Calculated properties

According to hybrid DFT (HSE06), BaLa2Se3 in P-3m1 (+3.6% shear strain between [11-20] and [0001]) has a calculated band gap of 0.00 eV.

At the hybrid DFT (HSE06) level, KAmO4 in C2/c shows a calculated band gap of 1.43 eV.

At the DFT-PBEsol level, AlFeO4 in P21/c (remark: not the ground state) shows a calculated band gap of 0.00 eV.

According to DFT (r2SCAN), Co2MnMgC in P4/mmm has a calculated band gap of 0.00 eV.

At the hybrid DFT (HSE06) level, Li2MnHP2O8 in P21 shows a calculated band gap of 3.40 eV.

According to r2SCAN+rVV10, C7H7NO6Sr in P-1 has a calculated band gap of 3.67 eV.

At the hybrid DFT (HSE06) level, Co2MnTi3P6O24 in P1 shows a calculated band gap of 2.14 eV.

At the rev-vdW-DF2 level, PdTlKClBr3 in Pm shows a calculated band gap of 0.88 eV.